First-principles data

Calculations on Si3C5 [P-43m, no. 215] with PET-OMat-S (machine-learned potential) yield a volume of the unit cell of 74.19 Å³, a number of atoms in the cell of 8 and a volume per atom of 9.274 Å³.

Calculations on CuHg2AlS4 [I-4, no. 82] with r²SCAN+rVV10 yield a volume of the unit cell (16 atoms) of 343.7 Å³.

Calculations on V5Ge3 [P63/mcm, no. 193] with r2SCAN (remark: doubtful) yield a volume of the unit cell of 225.8 Å³ and a number of formula units Z of 2.

With PBEsol, we obtain for RuCoSi4 [R-3m, no. 166] a volume of the unit cell (hexagonal axes, 18 atoms) of 245.0 Å³ and a volume per atom of 13.61 Å³.